At the optB88-vdW level, CaTl (space group #221) (cell parameters taken from CaHg) shows a density of states within about 0.2 eV of the Fermi level of 0.457 states/eV per atom.
At the HSE06 level, CuSi2P3 (space group #9) shows a theoretical least direct gap of 0.99 eV, a density of 3.28 g/cm³ and an energy above competing phases of -81 meV/atom.
At the HSE06 level, low-temperature Ru2Ge3 shows a theoretical band gap of 0.87 eV. As measured, it has a band gap of 0.52 eV (orthorhombic, resistivity vs temperature).
At the PBEsol level, aluminum (space group #225) shows an electrons' mean free path at 300 K of 23.11 nm.
According to r2SCAN, a sheet of ZrS2 (under -0.75% of biaxial strain in its plane) has an electron affinity of 5.31 eV.
According to PBEsol+DMFT at 600 K with a fixed double counting, paramagnetic, Co3ZnN (space group #221) (double counting: fixed, kelvin: 600) has a paramagnet's gap by DMFT of 0.0 eV, a mass enhancement by DMFT of 2.2, an electronic heat capacity coefficient γ by DMFT, per formula unit of 39.2 mJ/(mol K²), a paramagnet's largest lasting local moment along one axis by DMFT of 0.6 μB and a largest instantaneous local moment along one axis by DMFT of 1.51 μB.
At the r2SCAN+D4 level, ZnTa2O6 (space group P42/mnm) shows a formation energy of -2.83 eV/atom.
According to r2SCAN, TiCo4Be2Si (space group #139) has a magnetic moment of 0.00 μB/atom.
According to PBEsol+DMFT at 600 K, paramagnetic, Sr2Ca2Mn3O9 (space group Imm2) (double counting: following, kelvin: 600) has a paramagnet's gap by DMFT of 2.2 eV, a paramagnet's largest lasting local moment along one axis by DMFT of 4.7 μB and a largest instantaneous local moment along one axis by DMFT of 4.75 μB.
According to r2SCAN+U, Rb2CrF4 (space group Cmce) has a density of 3.93 g/cm³.
At the PET-OMat-S (machine-learned potential) level, Ba2CuCrF8 (space group #69) ((100)-plane biaxial strain: +1.5%, cell clamped out of plane) shows an energy relative to the unstrained cell of 3.074 meV/atom and a mean in-plane stress, positive in tension of 1.812 GPa.
According to r2SCAN, CsPt3Pb3 (space group #166) has a root-mean-square Fermi velocity of 4.58 10⁵ m/s and a ratio of the middle to the lowest plasma frequency of 1.0.